Simulation summary

tetragonal MgGeP2 (I-42d), (103) face by r²SCAN -> γ_surf 0.9 J/m^2
orthorhombic Sc2PtSe (Cmcm) by r²SCAN -> CIELAB lightness L* 67, a* coordinate in CIELAB color space -1, b* 0.00, CIE 1976 a,b chroma 1
tetragonal Nb7Au (P4/mmm) by GFN1-xTB (tight binding) -> lowest optical phonon frequency at Γ (imaginary shown as negative) 49.44 cm⁻¹
triclinic Sn(IO3)4 (P-1), F dopant on an O site, Wyckoff 2i, at 0.27 0.14 0.55 in direct coordinates by DD-RSH-CAM -> trap level Et − Ev (+1/−1) 3.51 eV, trap depth Ec − Et (+1/−1) 1.96 eV
monoclinic Cu2P7 (C2/m), conduction electrons by HSE06 + SOC -> thermoelectric power at 300 K and a carrier density of 1e+18 cm⁻³ -488 μV/K, thermoelectric power at 300 K and a carrier density of 1e+19 cm⁻³ -296 μV/K, thermoelectric power at 300 K and a carrier density of 1e+20 cm⁻³ -136 μV/K, thermoelectric power at 300 K and a carrier density of 1e+21 cm⁻³ -30 μV/K
R32 Ga7Te10(01-12) on I4/mmm CsAuCl3(112) by r2SCAN+rVV10 -> work of separation per unit area 0.642 J/m^2, shortest film–substrate distance 2.22 Å, interface dipole Δ -0.855 eV
hexagonal La2O3 (P-3m1), Si dopant on a La site next to a Si dopant on a La site by PBE0 -> trap level Et − Ev (+3/+2) 1.06 eV, trap level Et − Ev (+2/0) 4.65 eV
monoclinic KCrP2Se5S2 (C2) by r2SCAN+rVV10 -> maximum integrated spin magnetization within an atomic sphere 2.77 μB
Y4O4Te3 (Amm2) by r²SCAN -> ν of the strongest IR band 357 cm⁻¹, highest infrared intensity among the vibrational modes 2754 km/mol, ΣI_IR 9659 km/mol, largest ωLO among the polar modes 515 cm⁻¹
hexagonal BaGdZn3GaO7 (P6_3mc) by r²SCAN -> per-atom electron population of the occupied Ba(5p) states 5.9, mean energy of the filled barium 5p states measured from the valence band edge -11.68 eV, per-atom electron population of the occupied Gd(5d) states 1.2, mean energy of the filled gadolinium 5d states measured from the valence band edge -2.85 eV, per-atom electron population of the occupied Gd(4f) states 7.1, mean energy of the filled gadolinium 4f states measured from the valence band edge -2.13 eV
RbLiMgBr4 (P21/m) by r2SCAN+rVV10 -> mean atomic volume 31 Å^3/atom
orthorhombic Ga2GeO5 (Pnnm), conduction electrons by HSE06 + SOC -> thermoelectric power at 600 K and a carrier density of 1e+18 cm⁻³ -438 μV/K, thermoelectric power at 600 K and a carrier density of 1e+19 cm⁻³ -245 μV/K, thermoelectric power at 600 K and a carrier density of 1e+20 cm⁻³ -88 μV/K